According to DFT-r2SCAN, YScPt2Ga4 [Amm2] has an elastic shear modulus of 60.0 GPa, a Young modulus of 155 GPa, a Poisson's ratio σ of 0.29, a crystallographic density Dx of 9.47 g cm⁻³, a K of 121 GPa and an AU of 0.71.